Q: What does r2SCAN give for monoclinic Au<sub>3</sub>Ca<sub>3</sub>Ga [C2/m, no. 12]?
A: The Fermi-level density of states is 0.54 per eV per atom.

Task: estimate the r2SCAN result for CaY3Ru [P21/m].
Answer: Fermi-level density of states 1.01 per eV per atom

Q: What does r2SCAN give for monoclinic As<sub>2</sub>PSr [C2/m, no. 12]?
A: The Fermi-level density of states is 0.014 per eV per atom.

Q: What does r2SCAN give for Sc8GaAl2 [Immm]?
A: The Fermi-level density of states is 0.67 per eV per atom.

Task: estimate the r2SCAN result for orthorhombic Ni<sub>3</sub>Pd<sub>2</sub>V [Cmmm, no. 65].
Answer: Fermi-level density of states 0.87 per eV per atom

Task: estimate the r2SCAN result for La2PdCu4Ga3 [P-4m2].
Answer: Fermi-level density of states 0.59 per eV per atom

Task: estimate the r2SCAN result for Nb2Mn3Ir [C2/m].
Answer: Fermi-level density of states 0.91 per eV per atom

Q: What does r2SCAN give for Sc2RuGa2 [C2/m]?
A: The Fermi-level density of states is 0.39 per eV per atom.

Q: What does r2SCAN give for orthorhombic GaSnV [Pnma, no. 62]?
A: The Fermi-level density of states is 0.38 per eV per atom.

Q: What does r2SCAN give for Ca3Zn3Ga8 [Immm]?
A: The Fermi-level density of states is 0.26 per eV per atom.

Q: What does r2SCAN give for cubic ordered Ba<sub>0.5</sub>Sr<sub>0.5</sub>B<sub>6</sub> [Fm-3m, no. 225]?
A: The Fermi-level density of states is 0.009 per eV per atom.

Q: What does r2SCAN give for tetragonal MgSnZr<sub>2</sub> [P4/mmm, no. 123]?
A: The Fermi-level density of states is 0.81 per eV per atom.

Task: estimate the r2SCAN result for tetragonal Co<sub>15</sub>Ni<sub>4</sub>V [P4/mmm, no. 123].
Answer: Fermi-level density of states 0.85 per eV per atom

Q: What does r2SCAN+rVV10 give for rhombohedral As<sub>2</sub>NaSn<sub>2</sub> [R-3m, no. 166]?
A: The Fermi-level density of states is 0.30 per eV per atom.

Task: estimate the r2SCAN result for cubic FeV<sub>3</sub> [Pm-3n, no. 223].
Answer: Fermi-level density of states 0.89 per eV per atom

Q: What does r2SCAN give for cubic CdNi<sub>4</sub>Y [F-43m, no. 216]?
A: The Fermi-level density of states is 0.49 per eV per atom.

Task: estimate the r2SCAN result for orthorhombic CaGa<sub>2</sub>PtZn [Imm2, no. 44].
Answer: Fermi-level density of states 0.44 per eV per atom

Q: What does r2SCAN give for tetragonal Al<sub>4</sub>AuY<sub>2</sub>Zn<sub>3</sub> [P-4m2, no. 115]?
A: The Fermi-level density of states is 0.31 per eV per atom.

Q: What does r2SCAN give for rhombohedral Sn<sub>4</sub>Ti<sub>7</sub> [R-3m, no. 166]?
A: The Fermi-level density of states is 0.54 per eV per atom.

Task: estimate the r2SCAN result for monoclinic Dy<sub>2</sub>Fe<sub>12</sub>P<sub>7</sub> [Pm, no. 6].
Answer: Fermi-level density of states 0.48 per eV per atom

Q: What does r2SCAN give for monoclinic Ca<sub>3</sub>Ga<sub>3</sub>Ni [C2/m, no. 12]?
A: The Fermi-level density of states is 0.53 per eV per atom.

Q: What does r2SCAN+rVV10 give for Sr3Mg2Sb4 [C2/m]?
A: The Fermi-level density of states is 0.11 per eV per atom.

Q: What does r2SCAN give for La2Pd3PtAs4 [P-4m2]?
A: The Fermi-level density of states is 0.32 per eV per atom.

Q: What does r2SCAN give for tetragonal Pt<sub>6</sub>RhSn [P4/mmm, no. 123]?
A: The Fermi-level density of states is 0.97 per eV per atom.

Q: What does r2SCAN give for tetragonal FeRhSn<sub>4</sub> [I422, no. 97]?
A: The Fermi-level density of states is 0.52 per eV per atom.

Q: What does r2SCAN give for tetragonal AgBiPd<sub>14</sub> [P4/mmm, no. 123]?
A: The Fermi-level density of states is 1.19 per eV per atom.

Task: estimate the r2SCAN result for trigonal CaCd<sub>2</sub>Pb<sub>2</sub>Sr [P3m1, no. 156].
Answer: Fermi-level density of states 0.092 per eV per atom

Task: estimate the r2SCAN result for tetragonal MnMo<sub>4</sub>Nb<sub>5</sub> [P4/mmm, no. 123].
Answer: Fermi-level density of states 0.66 per eV per atom

Task: estimate the r2SCAN result for monoclinic MnNa<sub>3</sub>Se<sub>6</sub>V<sub>2</sub> [C2/m, no. 12].
Answer: Fermi-level density of states 0.27 per eV per atom

Q: What does r2SCAN give for Au4SnBi [F-43m]?
A: The Fermi-level density of states is 0.29 per eV per atom.

Task: estimate the r2SCAN result for Cu5Au2Ga [I4/mmm].
Answer: Fermi-level density of states 0.28 per eV per atom

Q: What does r2SCAN give for tetragonal AsS<sub>2</sub>SiZr<sub>2</sub> [P-4m2, no. 115]?
A: The Fermi-level density of states is 0.31 per eV per atom.